DFT results

| crystal | symmetry | method | cell volume V [Å³] | number of formula units Z |
|---|---|---|---|---|
| Si4GeC2Sn | Pm | r2SCAN | 131.4 | 1 |
| CsRbPdC2 (cesium rubidium palladium carbide) | Pmn2_1 | r2SCAN+rVV10 | 272.7 | 2 |